According to r²SCAN, aluminum silicide (AlSi) [P2/c] has a magnetic moment of 0.00 μB per atom.